Simulation summary

According to r²SCAN, Mg4Ag3 (I4/mmm) has an incompressibility of 63 GPa.
At the r²SCAN+U level, Ba₃MnPu₂O₉ (P3̄m1, no. 164) shows an abs(m_spin) on Mn (SOC) of 4.00 μ_B and an abs(m_spin) on Pu (SOC) of 2.77 μ_B.
According to r²SCAN+rVV10, orthorhombic Ti₆Ge₅(110)/hexagonal nickel arsenide (101̄0) has an ideal work of separation (W_sep) of 2.38 J/m², a minimum atom–atom distance between film and substrate of 2.33 Å and a CPD of -0.40 eV.
According to Boltzmann equation in the hybrid HSE06, AlV3O6F2 (Pmma) (temperature: 300) has a ratio of coherences' conductivity κC to total lattice thermal conductivity at room temperature (Boltzmann equation, HSE06) of 3.21 %.
According to r²SCAN+U, the (110) surface of BaNi(SO4)2 (C2/m) (ending in O over S, O and 2 O, from the bulk band edges) has a surface electron affinity of 4.63 eV.
According to GGA-PBEsol, ScInSe2O6F2 (Pm) has a low-frequency dielectric constant of 9.7.
At the r²SCAN+D3(BJ)+SOC level, Cd2STe (Pmn21) shows an average volume per atom of 29.4 A^3/atom.
According to r²SCAN+rVV10, copper(111) on calcium oxide (001) (rock salt structure) (remark: this method failed a lab check: a work of adhesion's change between two substrates) has a separation work of 0.85 J/m², an interfacial work of adhesion (bounded above by 2γ of the metal) of 0.85 J/m² and a contact angle of 123 deg.
At the r²SCAN level, Ni₃Au₂In₂ (R3̄m, no. 166) shows an elastic shear modulus of 28.8 GPa, an elastic modulus of 80.7 GPa, a Poisson's coefficient ν of 0.40, a crystal density of 12.1 g cm⁻³, a bulk modulus of elasticity of 135 GPa and a universal anisotropy index A^U of 0.90.
At the r²SCAN+rVV10 level, Li₄PmTb₃Te₈ (R3̄m, no. 166) shows an energy separation ΔE to the next valence band of 0.00 eV.
At the r²SCAN+rVV10 level, Fe(C₄H₈O₂)Cl₂·2H₂O (P2₁/c, no. 14) shows a maximum local moment m_max of 3.42 μ_B, a spontaneous magnetization of 0.00 T and an energy of the lowest non-ferromagnetic order relative to the ferromagnetic state of -2 meV per magnetic atom.
According to r²SCAN, Cu₂Au₃Zn₄ (C2/m, no. 12) has an average volume per atom of 14.5 A^3/atom.
At the r²SCAN level, PuCuAsF (P4/nmm, no. 129) shows a magnetic moment of 0.00 μB/atom.
According to r²SCAN, C15 yttrium dialuminide has an incompressibility of 86 GPa. In the lab, it shows a bulk modulus of 80 GPa.
At the r²SCAN level, ScZr₂Cu₃ (Cmmm, no. 65) shows an average volume per atom of 17.2 A^3/atom.
According to r²SCAN and r²SCAN+rVV10, antifluorite rubidium sulphide (Fm3̄m, no. 225) has a low-frequency dielectric constant of 5.6.
At the HSE level, AgV₂(PO₄)(P₂O₇) (C2/c, no. 15) shows an optical dielectric constant of 3.27, an index of refraction (n) of 1.81, a refractive index anisotropy (Δn) of 0.096, a sub-bandgap reflectance of 0.083 and an electronic polarizability of 20.4 Å³ per formula unit.
At the mBEEF level, Mg4ZnSe2Te3 (Cm) (remark: doubtful: it includes the strain energy of another functional's geometry) shows a formation energy of -1.03 eV/atom.
At the r²SCAN level, Cu₅Au₂ (C2/m, no. 12) shows a formation energy of -0.03 eV/atom.
At the r²SCAN level, Ti₂VWC₄ (I4̄m2, no. 119) shows an incompressibility of 299 GPa.
According to r²SCAN, YTiCo₂ (P4/mmm, no. 123) has a largest sphere-integrated spin magnetisation of 1.38 μ_B.
According to r²SCAN, SrIn4Ga2 (Cmmm) has a computed band gap of 0.00 eV.
At the GGA-PBEsol level, LiYTe₂ (P3̄m1, no. 164) shows a lowest zone-centre optic mode frequency (negative when imaginary) of 93.28 cm⁻¹, an average high-frequency dielectric constant of 10.00, an average lattice thermal conductivity at room temperature of 2.637 W/mK, a lattice contribution to the thermal conductivity normal to the c axis at room temperature of 3.152 W/mK, a c-axis lattice thermal conductivity at room temperature of 1.609 W/mK and an isotropic average of the lattice thermal conductivity tensor at room temperature in the absence of isotopic disorder of 2.672 W/mK.
According to GGA-PBEsol, Ag₁₄GaSn (Amm2, no. 38) has a density of states N(E) averaged over approximately EF ± 0.4 eV of 0.282 states/eV per atom.
According to r²SCAN+rVV10, against HSE06's band edges, hydrogen in an interstitial position in K₃AgSn₃Se₈ (P4/nbm, no. 125) has a distance of the deepest charge transition level from the closer band edge of 0.82 eV and a donor transition level below the conduction band minimum of 0.82 eV.
At the HSE level, Th₃NH₅ (C2/c, no. 15) shows a computed band gap of 0.00 eV.
According to r²SCAN+SOC, 3R-calcium digermanide (remark: The undoped crystal's own electrons and holes change the coefficient by 10 μV/K or more up to 10²⁰ per cm³ at 300 K, up to 10²⁰ at 600 K and up to 10²⁰ at 900 K, and the second set's often at heavier doping and lower temperature too. Those values, of which some even have their sign reversed, hang on the overlap, and on giving electrons and holes the same relaxation time. r2SCAN can close a real gap) has an intrinsic Seebeck coefficient at room temperature of -25 μV/K, an intrinsic Seebeck coefficient at 600 K of -41 μV/K and an intrinsic Seebeck coefficient at 900 K of -51 μV/K.
At the r²SCAN level, Y₂Zn₅Ge (Cmcm, no. 63) shows an incompressibility of 88 GPa.
According to r²SCAN, calcium zinc phosphate (CaZn₂(PO₄)₂) (P1̄, no. 2) has a formation energy relative to the convex hull of 0.0 meV atom⁻¹, a cohesion energy of 5.14 eV/atom and a crystal density of 3.64 g cm⁻³.
At the r²SCAN level, InGa4Al (C2/m) shows a density of electronic states at εF of 0.36 per eV per atom.
According to BEEF-vdW, C14 HfAl₂ has an average volume per atom of 17.3 A^3/atom.
According to r²SCAN with HSE06 band edges, Fe on Si's site in BaSiO3 (P212121) has a (+/2+) level's depth below the conduction band minimum of 5.88 eV, a (0/+) level relative to the valence band maximum of 1.37 eV, a (0/+) level's depth below the conduction band minimum of 5.01 eV, a (−/0) level relative to the valence band maximum of 2.65 eV and a (−/0) level's depth below the conduction band minimum of 3.72 eV.